Computed values

With PET-OMat-S (machine-learned potential), we obtain for In₆NBr₃ (Fm-3m) a cell volume of 1442 Å³ and a number of formula units Z of 4.
With r2SCAN+D3(BJ), we obtain for NbPt4Se8Te2 (P3m1) a conventional cell volume (15 atoms) of 336.5 Å³.